Within PBEsol+DMFT, CrRh₄CuAl₂ (P4/mmm) is found to have a largest screened d-shell local moment in the paramagnetic phase of 2.883 μB and a largest instantaneous d-shell magnetic moment of 3.235 μB.
Vanadium incorporated on the Al sublattice in zinc-blende AlP (F-43m) (1 in 27) was studied in PBEsol+DMFT, where its largest screened d-shell local moment in the paramagnetic phase equals 2.159 μB and its largest instantaneous d-shell magnetic moment equals 2.500 μB.
Within PBEsol+DMFT, Co₂S (Cmcm) (+4.5% shear strain between [001] and [100]) is found to have a largest screened d-shell local moment in the paramagnetic phase of 0.322 μB, a largest instantaneous d-shell magnetic moment of 1.500 μB and an effective mass enhancement of 1.638.
TiFe₂Si₃ (Cmmm) was studied in PBEsol+DMFT, where its largest screened d-shell local moment in the paramagnetic phase equals 0.182 μB, its largest instantaneous d-shell magnetic moment equals 1.656 μB and its effective mass enhancement equals 1.239.
MnPtCu2 (P4/mmm) (at 10 GPa) was studied in PBEsol+DMFT, where its largest screened d-shell local moment in the paramagnetic phase equals 3.785 μB and its largest instantaneous d-shell magnetic moment equals 3.893 μB.
Within PBEsol+DMFT, MnWP₂ (P6₃/mmc) is found to have a largest screened d-shell local moment in the paramagnetic phase of 1.484 μB, a largest instantaneous d-shell magnetic moment of 2.332 μB and an effective mass enhancement of 3.509.